Within HSEsol, orthorhombic KSb in C222₁, no. 20 is found to have a unit cell volume (Z = 8) of 626.6 Å³.
Within r2SCAN+D4, tetragonal CdClF in P4/nmm, no. 129 is found to have a unit cell volume of 100.3 Å³, a number of formula units Z of 2 and a volume per atom of 16.71 Å³.
Within DFT (PBEsol), hexagonal NiCo₂Ge₂ in P6̄m2, no. 187 (remark: not the ground state) is found to have a volume of the unit cell of 62.63 Å³ and a number of atoms in the cell of 5.
Within optPBE-vdW, trigonal BaCa₂MgSi₂O₈ in P3̄, no. 147 is found to have a cell volume of 178.3 Å³ and a number of atoms in the cell of 14.